First-principles data

* barium bismuth oxide Ba3Bi2O6 (No. 139): r2SCAN unit-cell volume 425.3 Å³, number of formula units Z 2
* orthorhombic perovskite GdRhO3: BEEF-vdW unit cell volume 243.8 Å³, number of formula units Z 4
* Ta5WMn4 intermetallic (No. 123): r2SCAN unit-cell volume 147.2 Å³, number of formula units Z 1
* dysprosium molybdenum boride DyMoB3 (No. 11): PBE unit cell volume (10 atoms) 115.3 Å³, volume per atom 11.53 Å³